DFT results

tetragonal InRbS2 (#140) by MACE-MPA-0 (machine-learned potential) => unit cell volume (16 atoms) 462.6 Å³
tetragonal ZnCdS2 (#122) by r2SCAN+rVV10 => cell volume 351.7 Å³, number of formula units Z 4, volume per atom 21.98 Å³
tetragonal tantalum borate (#88) by r2SCAN => volume of the unit cell 195.1 Å³, number of formula units Z 4
CaAl2Si2-type Cd2BaAs2 by r2SCAN => unit cell volume (Z = 1) 138.5 Å³
tetragonal W3Mo2Ta (#123) by vdW-DF2 => cell volume (Z = 1) 103.8 Å³, volume per atom 17.31 Å³
Ba2BiNbO6 (R-3) by GAM => cell volume V (hexagonal axes) 491.9 Å³, number of atoms in the cell 30
(HClO)(IClO) (P21) by r2SCAN+D4 => conventional cell volume (Z = 2) 284.0 Å³
rhombohedral GaFeBi2O6 (#146) by r2SCAN => unit-cell volume (hexagonal axes, 30 atoms) 371.1 Å³
tetragonal Al4Ni3Ru (#123) by OFR2 => volume of the conventional unit cell (Z = 1) 96.97 Å³
AuInSb2 (Pmm2) by HSE06 (remark: doubtful: it relaxed to a cell whose proportions differ from the given one's by over 8%) => cell volume V (Z = 1) 96.59 Å³, volume per atom 24.15 Å³
monoclinic Cd2Br3Cl3 (#5) by PBEsol => unit-cell volume 565.3 Å³, number of atoms in the cell 16
TiZrN2 (P-6m2) by PBEsol => unit cell volume 42.15 Å³, number of formula units Z 1
rhombohedral HgPb4S3Se2 (#160) by PBEsol => cell volume V (hexagonal axes) 766.8 Å³, number of formula units Z 3
orthorhombic SnCs2As2 (#72) by r2SCAN+rVV10 => volume of the unit cell 785.2 Å³, number of atoms in the cell 20
tetragonal SnAu2Pd2 (#139) by BEEF-vdW => unit cell volume 181.1 Å³, number of atoms in the cell 10
LaAlTa2O8 (Cmmm) by HSE06 => unit cell volume (Z = 2) 298.5 Å³
monoclinic C5H11KO8S (#4) by r2SCAN+rVV10 => cell volume V 443.6 Å³, number of atoms in the cell 52, volume per atom 8.530 Å³
tetragonal Zr3CdN4 (#139) by HSE06 => conventional cell volume 195.2 Å³, number of atoms in the cell 16
delta-titanium dihydride by CHGNet 0.3.0 (machine-learned potential) => unit cell volume (12 atoms) 86.23 Å³
rhombohedral Mg2AsI (#160) by PBE+D3(BJ) => cell volume V (hexagonal axes) 368.4 Å³, number of atoms in the cell 12, volume per atom 30.70 Å³
tetragonal RbKCs2Te2 (#115) by LDA => cell volume 295.1 Å³, number of formula units Z 1
orthorhombic Y4SeSTe4 (#44) by PBE => cell volume 703.9 Å³, number of formula units Z 2, volume per atom 35.19 Å³
Al3O4 (C2/c) by r2SCAN+rVV10 => unit cell volume (140 atoms) 1306 Å³
monoclinic Ga7Cu3Se12 (#8) by r2SCAN => volume of the conventional unit cell 1034 Å³, number of formula units Z 2